First-principles data

[r2SCAN] Th3Pd2Ge4 (C2/m): ΔHf = -0.9 eV/atom
[r2SCAN] Sr5Au2Sn (I4/mcm): ΔHf = -0.7 eV/atom
[r2SCAN] Zr4PtC2 (Cmcm): ΔHf = -0.9 eV/atom
[r2SCAN] Ti4AlC2Sb (P-6m2): ΔHf = -0.8 eV/atom